First-principles data

Ba2BiDyO6 (#225), n-type carriers; HSE06 hybrid DFT; S at carrier concentration 1e+18 cm⁻³ and T = 300 K -414 uV/K; S at carrier concentration 1e+19 cm⁻³ and T = 300 K -236 uV/K; S at carrier concentration 1e+20 cm⁻³ and T = 300 K -119 uV/K; S at carrier concentration 1e+21 cm⁻³ and T = 300 K -34 uV/K
CdHg4La (#123), in the unit cell of Mg4LaCd; AM05+SOC; density of states N(E) averaged over approximately EF ± 0.2 eV 0.483 states/eV per atom
Pm-3m TiTc(100) on Fm-3m HoS(100); r2SCAN+rVV10; work of separation per unit area 2.47 J/m2; shortest interatomic distance across the interface 2.41 Å; ΔΦ (TiTc relative to HoS) 1.94 eV
GaInO8V2 (#2), (2+2) SL; PET-MAD-S 1.6 (machine-learned potential); polycrystalline shear modulus in the Voigt-Reuss-Hill approximation 65.96 GPa; Young's modulus E in the Hill approximation 170.9 GPa; Poisson's ratio (Hill) 0.296; polycrystalline longitudinal elastic wave velocity vl 6.446 km s⁻¹; isotropic aggregate VS 3.471 km s⁻¹; elastic-constant Debye temperature TD 527.3 K
CrCuO3SSr2 (#129); r2SCAN and HSE06; high-frequency dielectric constant ε∞ 4.87; ionic part of the relative permittivity 10.0; index of refraction 2.21; Δn 0.058; reflectivity below the band gap 0.142; αe 15.7 Å³ per formula unit
CuIn3Mg3Ni2 (#189); r2SCAN meta-GGA; Vzz at the In nucleus 4.16 ×10²¹ V/m²; η of the EFG at In 0.82; modulus of the indium nuclear quadrupole coupling e²Qq/h 77.7 MHz; In NQR frequency ν_NQR (highest line) 12.2 MHz
beta-Al2Ca3N4, Mg on the Al site; r2SCAN with HSE06 band edges (remark: further charges may be stable); number of unpaired electrons (q = 0) 1; number of unpaired electrons (q = -1) 0.00
Al2Mn3Zr (#123); DFT-LDA (remark: doubtful: it relaxed to a cell whose proportions differ from the given one's by over 8%); formation energy from the elements -0.10 eV atom⁻¹
BiSc2Te (#160); r2SCAN+rVV10; Vzz at the Bi nucleus 5.78 ×10²¹ V/m²; η of the EFG at Bi 0.00; modulus of the bismuth nuclear quadrupole coupling e²Qq/h 59.0 MHz; Bi NQR frequency ν_NQR (highest line) 9.83 MHz; Vzz at the Te nucleus 0.76 ×10²¹ V/m²; η of the EFG at Te 0.00
AuCuIn2O2Se2 (P-4m2); WC; theoretical energy gap 0.00 eV
monoclinic Dy2O3 (C2/m); derived from the study of a defect (r2SCAN, against HSE06's band edges), and from the study of self-trapping (r2SCAN, with the carrier's self-interaction removed); reaction energy for replacement of a hole by a proton -1.06 eV
Al5Ir3La2 (#72); r2SCAN meta-GGA; calculated density 8.60 g/cm3; energy relative to competing phases 32 meV atom⁻¹; cohesive energy Ec 5.60 eV atom⁻¹; density of states at the Fermi level 0.50 per eV per atom
CsScVF6 (Imma); r2SCAN+U; effective hole mass parallel to a 2.4 m_e; hole mass parallel to the c-axis 23 m_e; hole effective mass along the b axis 44 m_e
CaLiN (#62); r2SCAN shifted to the HSE06 gap; a-axis refractive index at 589 nm 2.49; b-axis refractive index at 589 nm 2.39; c-axis refractive index at 589 nm 2.42
FeO6ScTe (#102); r2SCAN+U; average electron effective mass 4.10 m_e
Bi2OSc4 (#139); r2SCAN meta-GGA; minimum scandium–oxygen bond distance d_min 2.11 Å; minimum scandium–bismuth bond distance d_min 3.00 Å